Simulation summary

Task: estimate the self-consistent phonons (a learned potential corrected by r2SCAN+rVV10, on DFT's structure as the potential relaxed it when warm) result for Sc3Sb2Te (space group P63/mmc) (temperature: 300).
Answer: SCPH vibrational entropy S_vib at room temperature (r2SCAN-corrected potential) 213.6 J/(mol K), temperature above which the structure is dynamically stable by SCPH with a machine-learning potential corrected to r2SCAN 0.0 K and σ^A (300 K, SCPH, r2SCAN-corrected MLIP, no zero-point motion) 0.18

Q: What does self-consistent phonons (a learned potential corrected by r2SCAN, on DFT's structure as the potential relaxed it when warm) give for InTiS2 (space group P63/mmc) (temperature: 300)?
A: The SCPH vibrational entropy S_vib at room temperature (r2SCAN-corrected potential) is 134.4 J/(mol K) and the σ^A (300 K, SCPH, r2SCAN-corrected MLIP, no zero-point motion) is 0.27.

Q: What does self-consistent phonons (a learned potential corrected by r2SCAN, on DFT's structure as the potential relaxed it when warm) give for CrB-type yttrium monosilicide (YSi) (temperature: 300)?
A: The SCPH vibrational entropy S_vib at room temperature (r2SCAN-corrected potential) is 56.0 J/(mol K), the temperature above which the structure is dynamically stable by SCPH with a machine-learning potential corrected to r2SCAN is 0.0 K and the σ^A (300 K, SCPH, r2SCAN-corrected MLIP, no zero-point motion) is 0.15.

Q: What does self-consistent phonons (a learned potential corrected by r2SCAN, on DFT's structure as the potential relaxed it when warm) give for scandium indium sulfide (Sc2InS) (space group R-3m) (temperature: 300)?
A: The SCPH vibrational entropy S_vib at room temperature (r2SCAN-corrected potential) is 124.4 J/(mol K), the temperature above which the structure is dynamically stable by SCPH with a machine-learning potential corrected to r2SCAN is 0.0 K and the σ^A (300 K, SCPH, r2SCAN-corrected MLIP, no zero-point motion) is 0.19.

Task: estimate the self-consistent phonons (a learned potential corrected by r2SCAN+rVV10, on DFT's structure as the potential relaxed it when warm) result for thallium terbium selenide (TlTbSe2) (space group R-3m).
Answer: SCPH vibrational entropy S_vib at room temperature (r2SCAN-corrected potential) 184.4 J/(mol K), vibrational free energy F_vib at room temperature (SCPH, r²SCAN-corrected ML potential) -64.6 meV/atom, V(300 K) from SCPH with an ML potential corrected to r²SCAN 29.05 A^3/atom and degree of anharmonicity at room temperature (SCPH, machine-learned potential corrected to r2SCAN+rVV10) 0.24

Q: What does self-consistent phonons (a learned potential corrected by r2SCAN, on DFT's structure as the potential relaxed it when warm) give for Ti3Rh2In3 intermetallic (space group P-62m) (temperature: 300)?
A: The SCPH vibrational entropy S_vib at room temperature (r2SCAN-corrected potential) is 276.8 J/(mol K), the temperature above which the structure is dynamically stable by SCPH with a machine-learning potential corrected to r2SCAN is 0.0 K and the σ^A (300 K, SCPH, r2SCAN-corrected MLIP, no zero-point motion) is 0.18.